Compound	Functional	Remark	Hole barrier [eV]
Mo₃Cr in contact with a-HfO₂	r2SCAN with HSE06 band edges	a learned potential made the glass; doubtful	3.90
largely disordered PdZr on amorphous ZrO2 with 7 O/nm² between them	r2SCAN with HSE06 band edges	a learned potential made the glass; doubtful	4.172
Nb₅Se₄(110) [I4/m]/BiVO₄(111̄) [C2/c] Schottky contact	r2SCAN+rVV10 with HSE06 band edges	this method failed a lab check: a barrier's change between two metals on one substrate	2.50
AlRe in contact with a-SiO₂	r2SCAN with HSE06 band edges	a learned potential made the glass; doubtful	5.478
ReZn in contact with a-HfO₂	r2SCAN with HSE06 band edges	a learned potential made the glass; doubtful	4.085
ML MoS₂/a-Si₀.₈Al₀.₂O₁.₃₈N₀.₃₅ interface	r2SCAN with hybrid band edges	a learned potential made the glass; this method failed its lab check	2.90
W₃Ir in contact with a-HfSiO₄	r2SCAN with HSE06 band edges	a learned potential made the glass; doubtful	4.331
largely disordered LuTc in contact with a-HfO₂, interfacial oxygen 2 nm⁻²	r2SCAN with HSE06 band edges	a learned potential made the glass; doubtful	4.579